Simulation summary

compound  space group  functional  ε_1 at 633 nm  ε″(633 nm)
tetragonal YGaSn2  I4/mmm, no. 139  r2SCAN  -8.6  37
Mn2Fe  P-62m  r2SCAN  -3.4  24
tetragonal germanium monophosphide  -  r2SCAN  2.8  13
cubic ScMoMn4  F-43m, no. 216  r2SCAN  5.4  26